## SrMnSi₂O₆ (space group C2/c)
r2SCAN+U shifted to the HSE06 gap results
refractive index n (λ → ∞): 1.71
high-frequency relative permittivity: 2.91
589 nm refractive index: 1.72
Δn(λ → ∞): 0.032
birefringence Δn at 589 nm: 0.033
V_d: 63

## V₃O(PO₄)₃ (space group P2₁/m)
r2SCAN+U shifted to the HSE06 gap results
refractive index n (λ → ∞): 1.96
high-frequency relative permittivity: 3.83
Δn(λ → ∞): 0.072
birefringence Δn at 589 nm: 0.463
direct absorption onset at α = 1 μm⁻¹: 1.79 eV

## Rb₆MnCl₈ (space group Fm3̄m)
r2SCAN+U+rVV10 shifted to the HSE06 gap results
refractive index n (λ → ∞): 1.54
high-frequency relative permittivity: 2.39
589 nm refractive index: 1.56
V_d: 47
direct absorption onset at α = 1 μm⁻¹: 5.85 eV
calculated optical absorption onset relative to E_g: 0.96 eV

## RbNF₆ (space group R3̄)
r2SCAN shifted to the HSE06 gap results
refractive index n (λ → ∞): 1.55
high-frequency relative permittivity: 2.39
589 nm refractive index: 1.56
Δn(λ → ∞): 0.001
birefringence Δn at 589 nm: 0.001
V_d: 51

## C₁₀H₈N₁₄O₁₀ (space group P1̄)
r2SCAN+rVV10 shifted to the HSE06 gap results
refractive index n (λ → ∞): 1.84
high-frequency relative permittivity: 3.39
589 nm refractive index: 1.92
Δn(λ → ∞): 0.328
birefringence Δn at 589 nm: 0.383
V_d: 12

## Li₂ZnW₂O₈ (space group P1̄)
r2SCAN shifted to the HSE06 gap results
refractive index n (λ → ∞): 2.11
high-frequency relative permittivity: 4.45
589 nm refractive index: 2.16
Δn(λ → ∞): 0.106
birefringence Δn at 589 nm: 0.118
V_d: 30

## Na₂CuAsS₄ (space group I4̄)
r2SCAN shifted to the HSE06 gap results
refractive index n (λ → ∞): 2.37
high-frequency relative permittivity: 5.60
589 nm refractive index: 2.67
Δn(λ → ∞): 0.096
birefringence Δn at 589 nm: 0.102
direct absorption onset at α = 1 μm⁻¹: 2.44 eV

## KAlH4P4O14 (space group P-1)
r2SCAN+rVV10 shifted to the HSE06 gap results
refractive index n (λ → ∞): 1.56
high-frequency relative permittivity: 2.42
589 nm refractive index: 1.56
Δn(λ → ∞): 0.039
birefringence Δn at 589 nm: 0.040
V_d: 94

## Er₅C₂Br₉ (space group P2₁/c)
r2SCAN+rVV10 shifted to the HSE06 gap results
refractive index n (λ → ∞): 2.19
high-frequency relative permittivity: 4.81
589 nm refractive index: 2.24
Δn(λ → ∞): 0.072
birefringence Δn at 589 nm: 0.132
direct absorption onset at α = 1 μm⁻¹: 1.88 eV

## NiFe₅(PO₄)₆ (space group P1)
r2SCAN+U shifted to the HSE06 gap results
refractive index n (λ → ∞): 2.09
high-frequency relative permittivity: 4.35
589 nm refractive index: 1.56
Δn(λ → ∞): 0.326
birefringence Δn at 589 nm: 0.533
direct absorption onset at α = 1 μm⁻¹: 1.48 eV

## ordered Sn₀.₅Ge₀.₂₅Si₀.₂₅ (space group I4̄2d)
r2SCAN shifted to the HSE06 gap results
refractive index n (λ → ∞): 4.00
high-frequency relative permittivity: 16.0
589 nm refractive index: 4.76
Δn(λ → ∞): 0.004
birefringence Δn at 589 nm: 0.161
direct absorption onset at α = 1 μm⁻¹: 0.71 eV

## NaV₄O₈ (space group Cm)
r2SCAN+U shifted to the HSE06 gap results
refractive index n (λ → ∞): 2.60
high-frequency relative permittivity: 6.75
589 nm refractive index: 2.51
Δn(λ → ∞): 0.298
birefringence Δn at 589 nm: 1.052
direct absorption onset at α = 1 μm⁻¹: 1.52 eV

## MnTi(BO₃)₂ (space group R3̄)
r2SCAN+U shifted to the HSE06 gap results
refractive index n (λ → ∞): 2.02
high-frequency relative permittivity: 4.09
589 nm refractive index: 2.10
Δn(λ → ∞): 0.072
birefringence Δn at 589 nm: 0.067
V_d: 15

## Li₂ZnGeSe₄ (space group Pc)
r2SCAN shifted to the HSE06 gap results
refractive index n (λ → ∞): 2.33
high-frequency relative permittivity: 5.43
589 nm refractive index: 2.48
Δn(λ → ∞): 0.027
birefringence Δn at 589 nm: 0.049
V_d: 11

## K₃PbMn₂F₉ (space group P3̄m1)
r2SCAN+U shifted to the HSE06 gap results
refractive index n (λ → ∞): 1.53
high-frequency relative permittivity: 2.34
589 nm refractive index: 1.55
Δn(λ → ∞): 0.014
birefringence Δn at 589 nm: 0.012
V_d: 37

## C14H14Cl2N4Zn (space group P21)
r2SCAN+rVV10 shifted to the HSE06 gap results
refractive index n (λ → ∞): 1.75
high-frequency relative permittivity: 3.07
589 nm refractive index: 1.79
Δn(λ → ∞): 0.141
birefringence Δn at 589 nm: 0.156
V_d: 30

## Tl₃Er₂ScTe₆ (space group C2/m)
r2SCAN+rVV10 shifted to the HSE06 gap results
refractive index n (λ → ∞): 3.05
high-frequency relative permittivity: 9.33
589 nm refractive index: 3.60
Δn(λ → ∞): 0.099
birefringence Δn at 589 nm: 0.054
direct absorption onset at α = 1 μm⁻¹: 2.01 eV

## BiCrO4F (space group C2/m)
r2SCAN shifted to the HSE06 gap results
refractive index n (λ → ∞): 2.14
high-frequency relative permittivity: 4.59
589 nm refractive index: 2.25
Δn(λ → ∞): 0.055
birefringence Δn at 589 nm: 0.067
V_d: 13

## BaCuIO₆ (space group P312)
r2SCAN shifted to the HSE06 gap results
refractive index n (λ → ∞): 2.01
high-frequency relative permittivity: 4.05
589 nm refractive index: 2.14
Δn(λ → ∞): 0.179
birefringence Δn at 589 nm: 0.272
V_d: 7.9

## caesium chlorochromate (space group Pnma)
r2SCAN shifted to the HSE06 gap results
refractive index n (λ → ∞): 1.83
high-frequency relative permittivity: 3.34
589 nm refractive index: 1.88
Δn(λ → ∞): 0.085
birefringence Δn at 589 nm: 0.093
V_d: 23

## Cs₃Ag₂ScCl₈ (space group P3̄m1)
r2SCAN+rVV10 shifted to the HSE06 gap results
refractive index n (λ → ∞): 1.73
high-frequency relative permittivity: 2.99
589 nm refractive index: 1.76
Δn(λ → ∞): 0.052
birefringence Δn at 589 nm: 0.057
V_d: 32

## Na₃Ta₂NbN₆ (space group C2/m)
r2SCAN shifted to the HSE06 gap results
refractive index n (λ → ∞): 2.79
high-frequency relative permittivity: 7.80
589 nm refractive index: 3.13
Δn(λ → ∞): 0.652
birefringence Δn at 589 nm: 0.901
direct absorption onset at α = 1 μm⁻¹: 2.59 eV

## Cs₃Sc(AsO₄)₂ (space group P3̄m1)
r2SCAN shifted to the HSE06 gap results
refractive index n (λ → ∞): 1.74
high-frequency relative permittivity: 3.02
589 nm refractive index: 1.76
Δn(λ → ∞): 0.029
birefringence Δn at 589 nm: 0.031
V_d: 51

## SrSc2S4 (space group Cmcm)
r2SCAN shifted to the HSE06 gap results
refractive index n (λ → ∞): 2.51
high-frequency relative permittivity: 6.32
589 nm refractive index: 2.72
Δn(λ → ∞): 0.049
birefringence Δn at 589 nm: 0.058
direct absorption onset at α = 1 μm⁻¹: 2.46 eV